Computed values

* cubic AlP(110) on C-type Gd2O3(110): r2SCAN+rVV10 with HSE06 band edges (remark: 4f levels left out) valence-band offset (AlP minus Gd2O3) 2.76 eV, conduction-band offset (AlP minus Gd2O3) -0.37 eV
* tetragonal InPS4(100) on orthorhombic CaCl2(110): r2SCAN+rVV10 with HSE06 band edges valence-band offset (InPS4 minus CaCl2) 1.64 eV, conduction-band offset (InPS4 minus CaCl2) -1.94 eV
* rhombohedral CuInO2(11-20) on cubic GaAs(110): r2SCAN+rVV10 with HSE06 band edges valence-band offset (CuInO2 minus GaAs) -0.88 eV, conduction-band offset (CuInO2 minus GaAs) -0.50 eV
* trigonal SiO2(10-10) on rhombohedral Sr3P2O8(01-12), coincidence cell 2: r2SCAN+rVV10 with HSE06 band edges valence-band offset (SiO2 minus Sr3P2O8) -0.951 eV, conduction-band offset (SiO2 minus Sr3P2O8) -0.621 eV
* Fm-3m LiH(100) on Cmce Ba2PdF6(100): r2SCAN+rVV10 with HSE06 band edges valence-band offset (LiH minus Ba2PdF6) 2.40 eV, conduction-band offset (LiH minus Ba2PdF6) 2.34 eV
* P63mc ZnO(10-10) on Cmcm KCuO2(110): r2SCAN+rVV10 with HSE06 band edges valence-band offset (ZnO minus KCuO2) 1.17 eV, conduction-band offset (ZnO minus KCuO2) 0.75 eV
* Fm-3m CaO(100) on P2/c ScNbO4(11-1): r2SCAN+rVV10 with HSE06 band edges valence-band offset (CaO minus ScNbO4) 0.740 eV, conduction-band offset (CaO minus ScNbO4) 0.916 eV
* Pnma Ca2Ge(001) on F-43m ZnSe(111)A: r2SCAN+rVV10 with HSE06 band edges valence-band offset (Ca2Ge minus ZnSe) 1.73 eV, conduction-band offset (Ca2Ge minus ZnSe) 0.09 eV
* trigonal GeO2(10-11) on cubic CuI(110): r2SCAN+rVV10 with HSE06 band edges valence-band offset (GeO2 minus CuI) -3.30 eV, conduction-band offset (GeO2 minus CuI) -0.428 eV
* orthorhombic SrH2(100) on kesterite-type Cu2ZnSnS4(001): r2SCAN+rVV10 with HSE06 band edges valence-band offset (SrH2 minus Cu2ZnSnS4) -1.14 eV, conduction-band offset (SrH2 minus Cu2ZnSnS4) 1.74 eV
* tetragonal CdSnP2(100) on cubic RbI(100): r2SCAN+rVV10 with HSE06 band edges valence-band offset (CdSnP2 minus RbI) 1.45 eV, conduction-band offset (CdSnP2 minus RbI) -1.96 eV
* cubic BaSnO3(100) on monoclinic Al2O3(100): r2SCAN+rVV10 with HSE06 band edges valence-band offset (BaSnO3 minus Al2O3) 0.36 eV, conduction-band offset (BaSnO3 minus Al2O3) -3.69 eV